Computed values

TlVO$_{2}$(SeO$_{3}$) (space group Pna2$_{1}$, No. 33)
functional: r²SCAN
atomic volume: 15.3 Å³/atom